Computed values

BiCu2O4 (space group I41/a) / r2SCAN meta-GGA / one-dimensional rms displacement of Bi atoms at 0 K 0.032 Å / one-dimensional rms displacement of Cu atoms at 0 K 0.038 Å / one-dimensional rms displacement of O atoms at 0 K 0.058 Å
CuSiAsS (space group R3m) / r²SCAN + SOC (remark: The undoped crystal's own electrons and holes change the coefficient by 10 μV/K or more up to 10¹⁹ per cm³ at 600 K and up to 10²⁰ at 900 K, and the second set's often at heavier doping and lower temperature too. Those values, of which some even have their sign reversed, hang on the gap, and on giving electrons and holes the same relaxation time. r2SCAN usually makes a gap too narrow. HSE06 gives these bands a gap of 0.99 eV) / undoped thermopower S at room temperature with relaxation time inversely proportional to the DOS -456 uV/K / undoped thermopower S at 600 K with relaxation time inversely proportional to the DOS -263 uV/K / undoped thermopower S at 900 K with relaxation time inversely proportional to the DOS -196 uV/K